DFT results

formula  space group  system  functional  remark  result
anatase TiO$_{2}$  I4$_{1}$/amd, tetragonal  N replacing O paired with Y replacing Ti  HSE06  -  (+/2-) defect level above the top of the valence band 2.43 eV; (+/2-) defect level below the bottom of the conduction band 1.22 eV
MgInAlTe4  I-4  Sn on In's site  HSE06  -  (+/0) defect level above the top of the valence band 1.30 eV; (+/0) defect level below the bottom of the conduction band 0.88 eV; (0/-) defect level above the top of the valence band 1.51 eV; (0/-) defect level below the bottom of the conduction band 0.68 eV
tetragonal Ge1 O8 Zr3  I-42m, tetragonal  Sb replacing Ge  HSE06  -  (+/-) defect level above the top of the valence band 3.99 eV; (+/-) defect level below the bottom of the conduction band 1.73 eV
orthorhombic Mg$_{2}$CdS$_{3}$ (magnesium cadmium sulfide)  Fdd2, orthorhombic  Mg on the Cd site  DD-RSH-CAM  -  (2+/0) defect level above the top of the valence band 0.64 eV; (2+/0) defect level below the bottom of the conduction band 3.83 eV
α-SrCN$_{2}$  -  P replacing N, 4c site (0.42, 0.25, 0.32)  r²SCAN with HSE06 band edges  further charges may be stable  (+/0) defect level above the top of the valence band 1.01 eV; (+/0) defect level below the bottom of the conduction band 3.82 eV
β-Ga2O3  C2/m  Sn on Ga's site next to a vacancy of Ga  PBE0  Sn_Ga–v_Ga can rearrange into a lower defect  (0/2-) defect level above the top of the valence band 2.15 eV
hexagonal BN  -  B on the N site paired with Be replacing B  HSE06  B_N–Be_B(+3) may not be converged; B_N–Be_B(+1) may not be converged  (3+/+) defect level above the top of the valence band 1.22 eV; (3+/+) defect level below the bottom of the conduction band 4.33 eV
rhombohedral B1 Na1 S2  R-3c, rhombohedral  vacant S site, 18e Wyckoff site, (x, y, z) = (0.24, 0, 0.25)  DD-RSH-CAM  further charges may be stable  (2+/+) defect level above the top of the valence band 0.83 eV; (2+/+) defect level below the bottom of the conduction band 3.81 eV; (+/0) defect level above the top of the valence band 2.47 eV; (+/0) defect level below the bottom of the conduction band 2.17 eV; (0/-) defect level above the top of the valence band 3.94 eV; (0/-) defect level below the bottom of the conduction band 0.71 eV
triclinic Cu1 P1 Se5 Ti1  P-1, triclinic  Ti self-interstitial  r²SCAN+rVV10 with HSE06 band edges  further charges may be stable  (3+/2+) defect level above the top of the valence band 0.04 eV; (3+/2+) defect level below the bottom of the conduction band 0.90 eV
monoclinic HfO$_{2}$  -  Zr replacing Hf paired with Zr replacing Hf  r2SCAN  -  (0/-) defect level above the top of the valence band 4.61 eV
hexagonal perovskite Ba$_{5}$Ta$_{4}$O$_{15}$  -  K replacing Ba, site 1a: 0 0 0  DD-RSH-CAM  further charges may be stable  (0/-) defect level above the top of the valence band 1.56 eV; (0/-) defect level below the bottom of the conduction band 4.08 eV
amorphous Si3N4  -  interstitial Pt, mean over sites  HSE06  this method failed its lab check in oxides; a learned potential made the glass  (2+/+) defect level above the top of the valence band 0.89 eV; (2+/+) defect level below the bottom of the conduction band 3.32 eV; (+/0) defect level above the top of the valence band 0.88 eV; (+/0) defect level below the bottom of the conduction band 3.33 eV; (0/-) defect level above the top of the valence band 3.30 eV; (0/-) defect level below the bottom of the conduction band 0.91 eV
rhombohedral Cd1 Ga1 S1 Sb1  R3m, rhombohedral  N replacing S  DD-RSH-CAM  -  (0/-) defect level above the top of the valence band 0.03 eV; (0/-) defect level below the bottom of the conduction band 0.99 eV
AgScS2  P-3m1  Mg on Sc's site  HSE06  -  (0/-) defect level above the top of the valence band 0.01 eV; (0/-) defect level below the bottom of the conduction band 1.92 eV
orthorhombic Zn$_{2}$BeO$_{3}$ (zinc beryllium oxide)  Imm2, orthorhombic  H interstitial defect  r²SCAN with HSE06 band edges  -  (+/0) defect level above the top of the valence band 3.52 eV; (+/0) defect level below the bottom of the conduction band 0.06 eV
monoclinic SrGa$_{2}$As$_{2}$ (strontium gallium arsenide)  P2/m, monoclinic  O replacing As, 2n site at (0.26, 0.5, 0.53)  r²SCAN with HSE06 band edges  further charges may be stable  (+/0) defect level above the top of the valence band 0.17 eV; (+/0) defect level below the bottom of the conduction band 0.65 eV; (0/-) defect level above the top of the valence band 0.41 eV; (0/-) defect level below the bottom of the conduction band 0.41 eV; (-/3-) defect level above the top of the valence band 0.48 eV; (-/3-) defect level below the bottom of the conduction band 0.35 eV
trigonal intermetallic BaMg$_{2}$Bi$_{2}$  P-3m1, trigonal  K replacing Ba  r²SCAN+rVV10 with HSE06 band edges  -  (0/-) defect level above the top of the valence band 0.02 eV; (0/-) defect level below the bottom of the conduction band 1.10 eV
HfSnO4  Cmmm  Nb on Hf's site  HSE06  further charges may be stable  (+/0) defect level above the top of the valence band 3.25 eV; (+/0) defect level below the bottom of the conduction band 0.86 eV
akimotoite (MgSiO3)  R-3  Al on Si's site  HSE06  further charges may be stable  (0/-) defect level above the top of the valence band 0.98 eV; (0/-) defect level below the bottom of the conduction band 7.16 eV
brannerite-type ZnV$_{2}$O$_{6}$  -  O self-interstitial  r²SCAN with HSE06 band edges  -  (4+/3+) defect level above the top of the valence band 0.14 eV; (4+/3+) defect level below the bottom of the conduction band 3.68 eV; (+/0) defect level above the top of the valence band 1.37 eV; (+/0) defect level below the bottom of the conduction band 2.44 eV; (0/2-) defect level above the top of the valence band 2.67 eV; (0/2-) defect level below the bottom of the conduction band 1.15 eV
cubic BaSnO$_{3}$  -  K replacing Ba  DD-RSH-CAM  further charges may be stable  (0/-) defect level above the top of the valence band 1.31 eV; (0/-) defect level below the bottom of the conduction band 2.39 eV
monoclinic AlV$_{3}$O$_{9}$ (aluminum vanadium oxide)  C2/c, monoclinic  vacant vanadium site, on the 8f position with (x, y, z) = (0.12, 0.1, 0.18)  r²SCAN with HSE06 band edges  further charges may be stable  (2+/+) defect level above the top of the valence band 1.05 eV; (2+/+) defect level below the bottom of the conduction band 2.85 eV; (+/-) defect level above the top of the valence band 2.17 eV; (+/-) defect level below the bottom of the conduction band 1.73 eV; (-/2-) defect level above the top of the valence band 3.23 eV; (-/2-) defect level below the bottom of the conduction band 0.67 eV
Ge4Se3S  P-1  interstitial H  r²SCAN+rVV10 with HSE06 band edges  -  (+/-) defect level above the top of the valence band 0.75 eV; (+/-) defect level below the bottom of the conduction band 0.70 eV
orthorhombic B1 Ca1 Ga1 O4  Ccc2, orthorhombic  La replacing Ca  r²SCAN with HSE06 band edges  -  (+/-) defect level above the top of the valence band 4.96 eV; (+/-) defect level below the bottom of the conduction band 0.90 eV